* MnIrZn4 in Cmcm: DFT (r2SCAN) energy above hull 7 meV/atom, cohesive energy 2.95 eV/atom, states at Fermi level 0.23 per eV per atom, unenhanced Sommerfeld coefficient 3.30 mJ/(mol K²), density 10.22 g/cm³, formation energy with spin-orbit coupling -0.235 eV/atom